Within DFT-PBEsol, LiRbSiF6 (P312) (remark: doubtful) is found to have a hole mass (harmonic mean over directions) of 7.948 m_e.
Within HSE06+D3(BJ), the V(Se)[0] defect in SnZrS3Se (Cm) (36-atom cell) is found to have a calculated widest gap near the Fermi level of 0.594 eV and a calculated gap between filled and empty levels of 0.000 eV.
Within DFT-r2SCAN, AlY3Si2 (Pnma) is found to have a mean Bader basin volume (Y) of 17.9 Å³, a mean Bader basin volume (Al) of 16.1 Å³ and a mean Bader basin volume (Si) of 34.3 Å³.
Within DFT-r2SCAN, Sc2RhIrGa4 (Amm2) is found to have a nearest neighbours (Rh–Ga) of 2.53 Å, a nearest neighbours (Ir–Ga) of 2.54 Å, a nearest neighbours (Sc–Rh) of 2.72 Å and a nearest neighbours (Sc–Ir) of 2.75 Å.
Within DFT-r2SCAN, ScCuSe2 (P3m1) is found to have a distance to the next valence band of 0.00 eV.
Within DFT-r2SCAN, HfZr2NiRh2In3 (Amm2) is found to have a states at the Fermi level of 0.41 per eV per atom.
MnCuAl2 (P4/mmm) was studied in DFT-r2SCAN, where its unscreened plasma energy of free electrons equals 4.63 eV, its least unscreened plasma energy over polarisations equals 4.44 eV, its lowest plasmon equals 17.63 eV, its sunlight absorbed by an opaque piece equals 38 %, its daylight through a 10 nm film equals 17 % and its width of hyperbolic range equals 0.00 eV.
the AuPt3(110) surface (P4/mmm) (3.9 Å film) was studied in DFT-r2SCAN, where its work function equals 5.71 eV.